Computed values

Calculations on Al5N2As3 (R3m) with GGA-PBEsol (remark: without LO-TO splitting) yield a top zone-centre optical mode of 668 cm⁻¹.
Calculations on Heusler MnIr2Al with HSE (remark: without LO-TO splitting) yield a top zone-centre optical mode of 313 cm⁻¹.
Calculations on In2GaNSb2 (P3m1) with r²SCAN (remark: without LO-TO splitting) yield a top zone-centre optical mode of 541 cm⁻¹.
With GGA-PBEsol, we obtain for Y3Pd2Zn (P-3m1) (remark: without LO-TO splitting) a top zone-centre optical mode of 168 cm⁻¹.
Calculations on Rb2ZnCl4 (I4/mmm) with vdW-DF-cx (remark: without LO-TO splitting) yield a top zone-centre optical mode of 253 cm⁻¹.
With r²SCAN, we obtain for ScNb3(PO4)6 (R3) (remark: without LO-TO splitting) a top zone-centre optical mode of 1294 cm⁻¹.
With r²SCAN, we obtain for Sn2GeSi7 (Imm2) (remark: without LO-TO splitting) a top zone-centre optical mode of 475 cm⁻¹.
With r²SCAN, we obtain for Li2InGaSe4 (I-4) (remark: without LO-TO splitting) a top zone-centre optical mode of 351 cm⁻¹.
With r²SCAN, we obtain for β-Zn2V2O7 (C2/m) (remark: has imaginary modes; without LO-TO splitting) a top zone-centre optical mode of 923 cm⁻¹.
With GGA-PBEsol, we obtain for Na2Ca2PAs (P4mm) (remark: without LO-TO splitting) a top zone-centre optical mode of 256 cm⁻¹.
With GGA-PBEsol, we obtain for LaRuNAs (P4/nmm) (remark: without LO-TO splitting) a top zone-centre optical mode of 643 cm⁻¹.
Calculations on Cd3HgSn4S4 (Cm) (+2% uniaxial deformation along [001], cell otherwise fixed) with GGA-PBEsol (remark: without LO-TO splitting) yield a top zone-centre optical mode of 243 cm⁻¹.
With GGA-PBEsol, we obtain for MgCd3STe3 (P3m1) (remark: without LO-TO splitting) a top zone-centre optical mode of 273 cm⁻¹.
Calculations on CaLaNiCu (Amm2) (-4.5% uniaxial deformation along [001], cell otherwise fixed) with r²SCAN (remark: without LO-TO splitting) yield a top zone-centre optical mode of 189 cm⁻¹.
With r²SCAN, we obtain for ScAlN2 (P4/mmm) (at 4.5 GPa) (remark: without LO-TO splitting) a top zone-centre optical mode of 672 cm⁻¹.
With r²SCAN, we obtain for NaLaTi2O6 (R3) (remark: without LO-TO splitting) a top zone-centre optical mode of 831 cm⁻¹.